ZnGeAsP(110) surface (#9), half a layer of As termination above Zn, As and Ge, from the bulk band edges / HSE06 / surface IP: 4.7 eV